Calculated properties

| Formula | Symmetry | Case | Functional | Remark | Result |
|---|---|---|---|---|---|
| V2O5(001) on top of Ca2PI(0001) | - | - | r2SCAN+rVV10 | - | work of separation 0.534 J/m²; shortest distance across 2.25 Å; interface dipole 2.52 eV |
| A-type Y2O3 | - | N incorporated on the O sublattice (N_{O}), site 1a at 0 0 0, in the growth that favours it most | r2SCAN with HSE06 band edges | - | formation energy with Fermi level at valence band top (charge +3) -2.44 eV; formation energy with Fermi level at valence band top (charge +2) -1.46 eV; formation energy with Fermi level at valence band top (charge 0) 1.70 eV; formation energy with Fermi level at valence band top (charge -1) 3.77 eV |
| ordered Cd0.75Mg0.25S0.75Se0.25 | No. 25 | - | PBEsol | - | hole mass (harmonic mean over directions) 0.364 m_e |
| V6Cr5Mn | Immm | - | r2SCAN+SOC | - | magnetic anisotropy constant 0.0072 MJ/m³; magnetic anisotropy energy 0.0006 meV per magnetic atom; spin magnetisation 0.26 T |
| ordered Hg0.5Zn0.5Se | No. 160 | - | M06-SX | - | volume 25.9 Å³/atom |
| SnAuLa | No. 186 | (0001) surface plane, terminated by half a layer of La, with Au beneath | r2SCAN | - | work function 1.95 eV |
| Ta2Nb2V7Ge | P-3m1 | - | PBEsol | - | energy of formation -0.21 eV/atom |
| Pt6Ir2WNb3 | No. 25 | - | PBEsol | - | shear modulus 131 GPa; Young's modulus 343 GPa |
| 4H-SiC | - | C–S defect pair (C_{i}–S_{C}) | HSE06 | S_C–C_i(-1) has rearranged away from the named sites | binding energy (positive if they attract) (Fermi level at the conduction band's bottom) 2.07 eV |
| C26H28CoF2N4O10 | No. 2 | - | r2SCAN+rVV10 | - | field gradient Vzz (Co) -13.2 ×10²¹ V/m²; field gradient's asymmetry (Co) 0.40; quadrupole coupling size (Co) 134 MHz; highest NQR line (Co) 28.3 MHz; field gradient Vzz (F) 27.4 ×10²¹ V/m²; field gradient's asymmetry (F) 0.20 |
| ordered LuSBr0.5Cl0.5 | No. 25 | - | r2SCAN+SOC | - | valence spin splitting 0.00 meV; conduction spin splitting 0.00 meV |
| CdCuAgSiTe4 | No. 82 | - | r2SCAN+rVV10 | - | hole mass (in the ab plane) 0.53 m_e; hole mass (along c) 0.45 m_e |